First-principles data

melt-quenched amorphous 74SnO2-15.6Ga2O3-10.4MgO (mol%) | r²SCAN+rVV10 (remark: a learned potential made the glass) | harmonic lattice specific heat CV at 500 K: 0.490 J/(g K) | harmonic lattice specific heat CV at 600 K: 0.507 J/(g K)
YIr2Ga2 (space group #129) | r²SCAN | theoretical Eg: 0.0 eV
melt-quenched amorphous Si0.55Al0.45O1.521N0.169 | a learned potential | ρ_mass: 2.567 g/cm³ | number density: 76.597 atoms/nm³ | average cation coordination: 4.130
WMoSi2 (space group #11) | GGA-PBEsol | frequency of the lowest Γ-point optical mode (negative values denote imaginary frequencies): 129.1 cm-1
SrMgGa4 (space group #187) | r²SCAN | compression modulus: 51 GPa
Ca2MnNb2O8 (space group C2/c) | HSE06 | theoretical Eg: 3.8 eV
Pd2Ni12Ge7 (space group #174), neutral point defect V(Pd) (site 1 of 2), 42-atom supercell, referenced to the pure elements | GGA-PBEsol | formation enthalpy: 1.2 eV
PdSi(101)/rhombohedral Ga2O3(0001) stack | r²SCAN+rVV10 | shortest distance across the interface: 1.72 Å | interface dipole barrier: -0.316 eV
BaBe13 (space group #226) | r²SCAN | elastic stiffness C11: 216 GPa | elastic stiffness C12: 25.6 GPa | elastic stiffness C44: 102 GPa
ZrNbAg12Sb2 (space group #139) | HSE06 | E_form: 0.2 eV/atom
Sc2GeS (space group R-3m), (10-10) surface, 4.3 Å film | r²SCAN | electronic DOS in a window of about ±0.2 eV centered on the Fermi energy: 0.467 states/eV per atom
Sc4TiCo5 (space group #123) | r²SCAN | E_form: -0.3 eV/atom
CrS (space group P63/mmc) | PBEsol+DMFT (remark: not the ground state) | largest lasting magnetic moment of any d shell in the paramagnetic regime: 2.877 μB | max. instantaneous d moment: 3.238 μB
FeCoP2 (space group #11) | r²SCAN | CIE 1976 lightness: 74 | CIELAB red-green coordinate a*: -1 | CIELAB b*: 6 | chroma in the CIE L*a*b* colour space: 6
La2Cu4Al5 (space group #69) | r²SCAN | plasma frequency ωp: 3.13 eV | square root of the mean-square Fermi velocity: 4.47 ×10⁵ m/s | ρλ: 25.1 ×10⁻¹⁶ Ω m² | minimum plasma frequency: 2.63 eV | maximum Drude plasma frequency: 3.47 eV | electrical resistivity times electron mean free path (ρ·λ) for transport along the best axis: 20.1 ×10⁻¹⁶ Ω m²
Fe2SeS (space group #99) | r²SCAN+rVV10 (remark: without LO-TO splitting) | highest-frequency Γ mode without LO–TO splitting: 335 cm-1